r2SCAN gives Sc2Au3Ga5 [Cmc21] an energy above the ground-state hull of 4 meV atom⁻¹, an atomisation energy per atom of 3.81 eV/atom, a DOS at the Fermi level of 0.25 per eV per atom, a γ_band of 5.9 mJ/(mol K²), a crystallographic density D_x of 9.57 g/cm^3 and a formation energy E_f calculated with spin–orbit coupling (SOC) of -0.583 eV/atom. r2SCAN+rVV10 gives amorphous (Ta2O5)0.613(HfO2)0.319(La2O3)0.067 (remark: a learned potential made the glass) a S_vib at T = 300 K of 2.53 k_B per atom and a zero-point energy of 69.8 meV atom⁻¹. PBEsol+DMFT predicts that Ge2LaRh2 [I4/mmm] has an electronic heat capacity coefficient of 7.745 mJ/(mol K²). r2SCAN gives O2Pu2Te [I4/mmm] an energy above the ground-state hull of 0.0 meV atom⁻¹, an atomisation energy per atom of 5.81 eV/atom, a DOS at the Fermi level of 0.46 per eV per atom, a γ_band of 5.45 mJ/(mol K²), a crystallographic density D_x of 10.58 g/cm^3 and a formation energy E_f calculated with spin–orbit coupling (SOC) of -2.903 eV/atom.